Simulation summary

Cs2HBO2 (Cmc21, No. 36) by r2SCAN + spin-orbit coupling -> valence-band spin splitting Δv 2 meV, spin splitting ΔCB 3 meV
TiFeIrAl (F-43m), Si on Al's site by r2SCAN with HSE06 band edges -> donor level (+/0) above Ev 1.62 eV, donor level (+/0) below Ec 0.00 eV